| crystal | symmetry | functional | result |
|---|---|---|---|
| TmTi$_2$Ga$_4$ | No. 139 | r2SCAN meta-GGA | mean-field transition temperature T$_{MF}$ without 4f moments 328 K; Curie–Weiss temperature excluding 4f moments 264 K; magnon bandwidth 359 meV |
| Ag2InS3 | Fdd2 | r2SCAN meta-GGA | ρ × λ (worst axis) 46.6 ×10⁻¹⁶ Ω m² |